| Compound | Space group | Case | Functional | Result |
|---|---|---|---|---|
| Tb3NiSi2 | Pnma, No. 62 | - | r²SCAN | shear modulus G 49.1 GPa; Young's modulus E 123 GPa; Poisson's coefficient ν 0.25; crystallographic density Dx 7.46 g cm⁻³; incompressibility K 81.8 GPa; universal anisotropy index A^U 0.42 |
| Ba3Mn2RuO9 | R3m | - | r²SCAN+U | maximum sphere-projected spin moment 2.57 Bohr magnetons |
| MgAgAu | Cmcm, No. 63 | - | r²SCAN | shear modulus G 31.7 GPa; Young's modulus E 85.9 GPa; Poisson's coefficient ν 0.35; crystallographic density Dx 10.5 g cm⁻³; incompressibility K 97.7 GPa; universal anisotropy index A^U 2.6 |
| Ca2InAlS5 | Cmc21, No. 36 | holes in the valence band | HSE06 + SOC | maximum S²σ/τ at 300 K 15 ×10¹⁰ W/(m K² s); maximum S²σ/τ at 600 K 26 ×10¹⁰ W/(m K² s); maximum S²σ/τ at 900 K 34 ×10¹⁰ W/(m K² s) |